## NaTmGeO4 (Pnma)
DFT (r2SCAN) results
Na a-axis RMS displacement at 298 K: 0.119 angstrom
√⟨u_b²⟩ of Na at 298 K: 0.106 angstrom
√⟨u_c²⟩ of Na at 298 K: 0.098 angstrom
Tm a-axis RMS displacement at 298 K: 0.064 angstrom
√⟨u_b²⟩ of Tm at 298 K: 0.068 angstrom
√⟨u_c²⟩ of Tm at 298 K: 0.068 angstrom

## Li<sub>2</sub>Nb<sub>2</sub>Se<sub>3</sub>S (No. 156), ε_[11-20] = +1.5%, uniaxial
DFT-PBEsol results
V/N: 17.2 Å^3/atom